Calculated properties

r²SCAN run on Co2Sn3Te3(11-20) surface in R-3, outermost layer Te, subsurface Sn3Te2, from the bulk band edges finished: surface EA = 4.02 eV
r²SCAN run on AgCuAl2S4 in I-42m, (001) surface, ending in Ag (out of AgCu) over 2 S, from the bulk band edges finished: surface EA = 2.69 eV